First-principles data

With HSE06 with spin–orbit coupling, we obtain for the InGaAs (43.75% In)/AlAs heterojunction, strained to GaAs (001) an electron barrier from the first layer into the second of 0.453 eV, a hole barrier from the first layer into the second of 0.734 eV, a computed first layer's gap of 0.784 eV and a computed second layer's gap of 1.97 eV.

Calculations on Sn2GeAs2 (R-3m) with vdW-DF3-opt2 yield a computed band gap of 0.00 eV.

Calculations on AgMnCaGe2 (F222) with r2SCAN meta-GGA yield a net magnetic moment of 0.82 μB/atom.

Calculations on AlZnON (I4_1md) with r²SCANh yield a volume of 9.0 Å³/atom.

With r²SCAN with spin–orbit coupling, we obtain for RbFr2SbBr6 (Fm-3m) a valence spin splitting of 0.00 meV, a valence spin splitting coefficient α of 0.00 eV Å, a conduction spin splitting of 0.00 meV and a conduction spin splitting coefficient α of 0.00 eV Å.

With r²SCAN with spin–orbit coupling, we obtain for p-type carriers in ordered AuTe0.5S0.5 (Cm) (remark: The undoped crystal's own electrons and holes change the coefficient by 10 μV/K or more up to 10²⁰ per cm³ at 300 K, up to 10²¹ at 600 K and up to 10²¹ at 900 K, and the second set's often at heavier doping and lower temperature too. Those values, of which some even have their sign reversed, hang on the overlap, and on giving electrons and holes the same relaxation time. r2SCAN can close a real gap. HSE06 gives these bands no gap) a Seebeck coefficient at 600 K (doping 1e+18 per cm³) of -12 μV/K, a Seebeck coefficient at 600 K (doping 1e+19 per cm³) of -11 μV/K, a Seebeck coefficient at 600 K (doping 1e+20 per cm³) of 5 μV/K and a Seebeck coefficient at 600 K (doping 1e+21 per cm³) of 57 μV/K.

With r²SCAN+U, we obtain for Ni3Ti(PO4)4 (Pm) a states at the Fermi level of 0.086 per eV per atom.

With HSE06 hybrid DFT, we obtain for C24H22N8O8Zn (P-1) a computed least direct gap of 3.15 eV and a computed band gap with spin-orbit coupling of 3.15 eV.

Calculations on CoMn2Ge (F-43m) (-1% isotropic strain within the (001) plane) with HSE06 hybrid DFT (remark: doubtful: the run may have ended in a false, metastable or unconverged electronic or spin state) yield a lowest optical phonon at the zone centre (negative if imaginary) of 148.8 cm⁻¹.

With r²SCAN+U, we obtain for a random alloy of Sr2V0.25Rh0.75O4 (I4/mmm) a volume of 13.5 Å³/atom.

With mBJ, we obtain for AlHg2CuTe4 (Pmn2_1) (-3% strain applied along the [100] axis) an onset of strong absorption (10 per μm) of 1.898 eV, a reflectance at 589 nm of 36.62 %, a refractive index at 589 nm of 3.774, an extinction coefficient at 589 nm of 1.013, a refractive index at 193 nm of 1.635 and an extinction coefficient at 193 nm of 2.107.

Calculations on NiPS3 (C2/m) with r²SCAN+rVV10 yield a layer thickness between outermost nuclei of 3.07 Å, a layer strain when freed of 0.0 %, a layer spacing in the crystal of 6.34 Å and a shortest contact between layers of 3.73 Å.

Calculations on holes in ZnIn2SnP4 (I-42m) with HSE06 with spin–orbit coupling yield a Seebeck coefficient at 900 K (doping 1e+18 per cm³) of 677 μV/K, a Seebeck coefficient at 900 K (doping 1e+19 per cm³) of 479 μV/K, a Seebeck coefficient at 900 K (doping 1e+20 per cm³) of 286 μV/K and a Seebeck coefficient at 900 K (doping 1e+21 per cm³) of 118 μV/K.

Calculations on Sr2CaWN4 (Pmn21) with r2SCAN meta-GGA yield a strongest infrared line of 646 cm-1, a strongest infrared line's intensity of 1879 km/mol, a total infrared intensity of 7422 km/mol and a highest polar longitudinal frequency of 891 cm-1.

With r²SCAN+rVV10, we obtain for C20H14Cl6Hg3N4 (P-1) an electrons per atom (filled shells, H 1s) of 0.7, a band centre from the valence band top (filled shells, H 1s) of -5.63 eV, an electrons per atom (filled shells, Cl 3p) of 5.6 and a band centre from the valence band top (filled shells, Cl 3p) of -1.78 eV.

Calculations on Zn23Lu6 (Fm-3m) with r2SCAN meta-GGA yield a nearest neighbours (Zn–Zn) of 2.53 Å and a nearest neighbours (Lu–Zn) of 3.02 Å.